[DFT-PBEsol] AgBi2CuIn12 (space group I4/mmm): volume of the unit cell (32 atoms) = 786.8 Å³